Simulation summary

formula	space group	case	functional	result
Cu3Au(111) on CaF2(110) (fluorite structure)	-	-	r2SCAN+rVV10	separation between the metal and substrate slabs 2.37 Å
gallium nitride	-	H–Mg defect pair (H_i–Mg_Ga)	DFT-HSE06	total spin moment for q = 0 0 μB
Mg3O2S	C2/m	-	r2SCAN+rVV10	ΔHf -2.49 eV atom⁻¹
Ag2FeF6	C2/m, monoclinic	(001) slab, terminated by half a layer of Ag over 3 F	DFT-r2SCAN	shift of the outer Ag atoms toward the vacuum, relative to the slab midplane -1.15 Å